Simulation summary

La2MnAl8 (space group P4/mmm, tetragonal) by MACE-MPA-0 (machine-learned potential) → volume of the unit cell 223.0 Å³, number of atoms in the cell 11